With r²SCAN, we obtain for tetragonal La5In3O (space group I4/mcm) (remark: metallic, and in good metals electrons carry most of the heat) a B/G of 1.77, a longitudinal speed of sound of 3.60 km/s, a shear wave velocity of 2.04 km/s, a vm of 2.27 km/s, a TD of 216 K and a minimal lattice thermal conductivity (k_min) of 0.43 W/m-K.
With r2SCAN+rVV10, we obtain for triclinic C9H8MnO8 (space group P-1) a B/G of 2.20, a longitudinal speed of sound of 5.23 km/s, a shear wave velocity of 2.78 km/s, a vm of 3.11 km/s, a TD of 444 K and a minimal lattice thermal conductivity (k_min) of 1.4 W/m-K.
Calculations on trigonal TaNbVO6 (space group P-31c) with r2SCAN+U yield a B/G of 1.93, a longitudinal speed of sound of 7.32 km/s, a shear wave velocity of 4.05 km/s, a vm of 4.51 km/s, a TD of 601 K and a minimal lattice thermal conductivity (k_min) of 1.7 W/m-K.
With r²SCAN, we obtain for tetragonal Ir2InSi2 (space group I4/mmm) (remark: metallic, and in good metals electrons carry most of the heat) a B/G of 5.62, a longitudinal speed of sound of 4.22 km/s, a shear wave velocity of 1.60 km/s, a vm of 1.82 km/s, a TD of 215 K and a minimal lattice thermal conductivity (k_min) of 0.65 W/m-K.
With r²SCAN, we obtain for hexagonal HfPt2Zn3 (space group P6/mmm) (remark: metallic, and in good metals electrons carry most of the heat) a B/G of 2.61, a longitudinal speed of sound of 4.41 km/s, a shear wave velocity of 2.22 km/s, a vm of 2.49 km/s, a TD of 295 K and a minimal lattice thermal conductivity (k_min) of 0.78 W/m-K.
With r²SCAN, we obtain for L10 NiCu (remark: metallic, and in good metals electrons carry most of the heat) a B/G of 2.74, a longitudinal speed of sound of 5.56 km/s, a shear wave velocity of 2.75 km/s, a vm of 3.09 km/s, a TD of 415 K and a minimal lattice thermal conductivity (k_min) of 1.3 W/m-K.
With r²SCAN, we obtain for BaCu2Se2 (space group I4/mmm) a B/G of 2.76, a longitudinal speed of sound of 3.74 km/s, a shear wave velocity of 1.85 km/s, a vm of 2.08 km/s, a TD of 222 K and a minimal lattice thermal conductivity (k_min) of 0.54 W/m-K.
With r²SCAN, we obtain for NiPtCuZn (space group F-43m) (remark: metallic, and in good metals electrons carry most of the heat) a B/G of 3.67, a longitudinal speed of sound of 4.57 km/s, a shear wave velocity of 2.04 km/s, a vm of 2.31 km/s, a TD of 295 K and a minimal lattice thermal conductivity (k_min) of 0.89 W/m-K.
With r²SCAN, we obtain for tetragonal Ni5RuPt4 (space group P4/mmm) (remark: metallic, and in good metals electrons carry most of the heat) a B/G of 2.27, a longitudinal speed of sound of 5.06 km/s, a shear wave velocity of 2.67 km/s, a vm of 2.98 km/s, a TD of 379 K and a minimal lattice thermal conductivity (k_min) of 1.1 W/m-K.
Calculations on orthorhombic AlPS4 (space group I222) with r2SCAN+rVV10 yield a B/G of 1.97, a longitudinal speed of sound of 3.68 km/s, a shear wave velocity of 2.03 km/s, a vm of 2.26 km/s, a TD of 232 K and a minimal lattice thermal conductivity (k_min) of 0.51 W/m-K.
With r2SCAN+rVV10, we obtain for orthorhombic Ba4P (space group Fdd2) (remark: metallic, and in good metals electrons carry most of the heat) a B/G of 1.93, a longitudinal speed of sound of 2.48 km/s, a shear wave velocity of 1.37 km/s, a vm of 1.53 km/s, a TD of 121 K and a minimal lattice thermal conductivity (k_min) of 0.20 W/m-K.
With r²SCAN, we obtain for tetragonal CrPd2Pt (space group P4/mmm) (remark: metallic, and in good metals electrons carry most of the heat) a B/G of 2.73, a longitudinal speed of sound of 4.66 km/s, a shear wave velocity of 2.31 km/s, a vm of 2.59 km/s, a TD of 315 K and a minimal lattice thermal conductivity (k_min) of 0.86 W/m-K.